DFT results

kyanite (Al2SiO5), under biaxial strain of +1% in the (001) plane by GGA-PBEsol (remark: doubtful: a label or description may not fit the structure that was computed) -> hole effective mass (harmonic mean over directions) 2.535 m_0, strain-induced change in total energy 1.851 meV atom⁻¹, avg. in-plane stress (+ = tension) 3.524 GPa
Y-Ru-Al compound Y2Ru2Al (space group Immm) by r²SCAN -> σ_abs/V for a small spherical nanoparticle in water at λ = 400–700 nm 14 μm²/μm³, σ_abs/V for a small spherical nanoparticle in water at λ = 700–1350 nm 5.1 μm²/μm³
gadolinium tungsten oxide Gd2WO6 (space group P2/c) by r²SCAN -> size of the spin moment per gadolinium atom with spin-orbit interaction included 6.83 μB
Cs2Mg2PBi (space group P4mm) by PET-MAD-S 1.6 (machine-learned potential) -> elastic tensor component C44 12.68 GPa, VRH Poisson's ratio 0.180, polycrystalline longitudinal sound velocity 2.910 km/s, S-wave velocity of the polycrystalline material 1.818 km/s, elastic Debye temperature θ_D 185.5 K
Sc-Ti-Pd compound Sc3TiPd4 (space group P4/mmm) by r²SCAN -> bulk modulus 125 GPa
Cr-Rh-Ir compound CrRhIr2 (space group Ama2) by r²SCAN -> ΔH_f -0.18 eV atom⁻¹
ordered Hf0.2Zr0.8C(110) (space group I4/mmm), 4.7 Å thick by HSE -> density of states within about 0.2 eV of the Fermi energy 0.050 states/eV per atom
ThNi2Al (space group P63/mmc), (10-12) surface, no spin by r²SCAN -> work function φ 3.58 eV
H4MnBi3NS6 (space group R3) by PET-OMat-S (machine-learned potential) -> wavenumber of the lowest-lying optical phonon at the Brillouin zone centre (negative if imaginary) 31.50 cm-1
zirconium manganese boride ZrMnB4 (space group Pbam), double counting: fixed, bands: pbesol, kelvin: 300 by PBEsol+DMFT at 300 K with a fixed double counting -> minimum of the magnetic-ion character at the VBM and at the CBM (DMFT, 0 if gapless or if the gap is set by a wide band) 0.00 %
C12H8CuIN2 (space group P-1) by r2SCAN+rVV10 -> N 2p electron count per atom (filled states) 3.3, N 2p-band center vs. VBM (occupied states) -5.77 eV, H 1s electron count per atom (filled states) 0.6, H 1s-band center vs. VBM (occupied states) -7.31 eV, Cu 3d electron count per atom (filled states) 9.8, Cu 3d-band center vs. VBM (occupied states) -1.19 eV
Sc-Ti-Au compound Sc4TiAu5 (space group P4/mmm) by r²SCAN -> ΔH_f -0.76 eV atom⁻¹